We ran DFT (r2SCAN) on cubic TaRuRhZn (space group F4̄3m) and found that its E_hull is 0.0 meV per atom, its cohesive energy Ec is 5.88 eV atom⁻¹, its DOS at the Fermi level is 0.08 per eV per atom, its Sommerfeld constant without mass enhancement is 0.80 mJ/(mol K²), its mass per unit volume is 12.93 g/cm³ and its formation energy with SOC is -0.588 eV atom⁻¹.

We ran DFT (r2SCAN) on tetragonal Ca₂Rh₄PdAs₃ (space group P4̄m2) and found that its E_hull is 90 meV per atom, its cohesive energy Ec is 4.62 eV atom⁻¹, its DOS at the Fermi level is 0.68 per eV per atom, its Sommerfeld constant without mass enhancement is 16.1 mJ/(mol K²) and its mass per unit volume is 7.68 g/cm³.

We ran DFT (r2SCAN) on monoclinic WNi₂Pt₂ (space group C2/m) and found that its E_hull is 14 meV per atom, its cohesive energy Ec is 5.94 eV atom⁻¹, its DOS at the Fermi level is 0.67 per eV per atom, its Sommerfeld constant without mass enhancement is 7.90 mJ/(mol K²), its mass per unit volume is 17.13 g/cm³ and its formation energy with SOC is -0.203 eV atom⁻¹.

We ran DFT (r2SCAN) on tetragonal RhPdZnGa (space group P4mm) and found that its E_hull is 37 meV per atom, its cohesive energy Ec is 4.10 eV atom⁻¹, its DOS at the Fermi level is 0.30 per eV per atom, its Sommerfeld constant without mass enhancement is 2.88 mJ/(mol K²) and its mass per unit volume is 10.4 g/cm³.

We ran DFT (r2SCAN) on trigonal Sr₆NiCu (space group P3̄1c) and found that its E_hull is 59 meV per atom, its cohesive energy Ec is 2.38 eV atom⁻¹, its DOS at the Fermi level is 0.60 per eV per atom, its Sommerfeld constant without mass enhancement is 11.36 mJ/(mol K²) and its mass per unit volume is 3.13 g/cm³.

We ran DFT (r2SCAN) on trigonal CrTi₃S₆ (space group P3̄1c) and found that its E_hull is 2 meV per atom, its cohesive energy Ec is 5.02 eV atom⁻¹, its DOS at the Fermi level is 0.42 per eV per atom, its Sommerfeld constant without mass enhancement is 10.0 mJ/(mol K²) and its mass per unit volume is 3.64 g/cm³. In the lab, Cr0.3333TiS2 (alloy) shows a Sommerfeld coefficient of 70 mJ/(mol K²).

When trigonal AgV₂Br₆ (space group P3̄1m) is calculated with r2SCAN+U+rVV10, the E_hull is 27 meV per atom, the DOS at the Fermi level is 0.42 per eV per atom, the Sommerfeld constant without mass enhancement is 8.91 mJ/(mol K²) and the mass per unit volume is 4.94 g/cm³.

We ran DFT (r2SCAN) on cubic Co₃PtN (space group Pm3̄m) and found that its E_hull is 58 meV per atom, its cohesive energy Ec is 4.97 eV atom⁻¹, its DOS at the Fermi level is 0.86 per eV per atom, its Sommerfeld constant without mass enhancement is 10.10 mJ/(mol K²), its mass per unit volume is 11.76 g/cm³ and its formation energy with SOC is -0.026 eV atom⁻¹.

When triclinic Pd₈BiSe₂ (space group P1̄) is calculated with DFT (r2SCAN), the E_hull is 56 meV per atom, the cohesive energy Ec is 3.85 eV atom⁻¹, the DOS at the Fermi level is 0.45 per eV per atom, the Sommerfeld constant without mass enhancement is 11.7 mJ/(mol K²), the mass per unit volume is 10.87 g/cm³ and the formation energy with SOC is -0.176 eV atom⁻¹.

When hexagonal Zr₅FeSb₃ (space group P6₃/mcm) is calculated with DFT (r2SCAN), the E_hull is 19 meV per atom, the cohesive energy Ec is 5.22 eV atom⁻¹, the DOS at the Fermi level is 0.56 per eV per atom, the Sommerfeld constant without mass enhancement is 11.88 mJ/(mol K²), the mass per unit volume is 7.76 g/cm³ and the formation energy with SOC is -0.696 eV atom⁻¹.

We ran DFT (r2SCAN) on HfTi2N2 (space group Immm) and found that its E_hull is 0.0 meV per atom, its cohesive energy Ec is 6.74 eV atom⁻¹, its DOS at the Fermi level is 0.40 per eV per atom, its Sommerfeld constant without mass enhancement is 4.75 mJ/(mol K²), its mass per unit volume is 8.16 g/cm³ and its formation energy with SOC is -1.674 eV atom⁻¹.

We ran r2SCAN+rVV10 on bcc elemental antimony (Sb) and found that its E_hull is 319 meV per atom, its cohesive energy Ec is 2.48 eV atom⁻¹, its DOS at the Fermi level is 0.59 per eV per atom, its Sommerfeld constant without mass enhancement is 1.39 mJ/(mol K²), its mass per unit volume is 7.63 g/cm³ and its formation energy with SOC is 0.319 eV atom⁻¹. Experiment gives Sb (R-3m) a cohesive energy of 2.7 eV per atom and a Sommerfeld coefficient of 0.11 mJ/(mol K²) (low-temperature heat capacity). Experiment gives Sb (amorphous, IV, explosive) a formation enthalpy of 2.54 kcal/mol, or 0.11 eV/atom (298 K, relative to crystalline Sb III). Experiment gives Sb (rhombohedral, R-3m) a density of 6.7 g/cm³ (293 K).

When monoclinic Pd₂InGe (space group P2₁/m) is calculated with DFT (r2SCAN), the E_hull is 53 meV per atom, the cohesive energy Ec is 4.07 eV atom⁻¹, the DOS at the Fermi level is 0.40 per eV per atom, the Sommerfeld constant without mass enhancement is 3.80 mJ/(mol K²) and the mass per unit volume is 9.14 g/cm³.

We ran DFT (r2SCAN) on hexagonal CaCuAs (space group P6̄m2) and found that its E_hull is 43 meV per atom, its cohesive energy Ec is 3.85 eV atom⁻¹, its DOS at the Fermi level is 0.26 per eV per atom, its Sommerfeld constant without mass enhancement is 1.80 mJ/(mol K²) and its mass per unit volume is 4.91 g/cm³.

We ran DFT (r2SCAN) on tetragonal Fe₄Pd₁₅Zn (space group P4/mmm) and found that its E_hull is 14 meV per atom, its cohesive energy Ec is 4.27 eV atom⁻¹, its DOS at the Fermi level is 0.61 per eV per atom, its Sommerfeld constant without mass enhancement is 28.8 mJ/(mol K²) and its mass per unit volume is 10.87 g/cm³.

We ran DFT (r2SCAN) on orthorhombic SrNi₂Ga₂ (space group Fddd) and found that its E_hull is 30 meV per atom, its cohesive energy Ec is 3.77 eV atom⁻¹, its DOS at the Fermi level is 0.52 per eV per atom, its Sommerfeld constant without mass enhancement is 6.15 mJ/(mol K²) and its mass per unit volume is 6.13 g/cm³.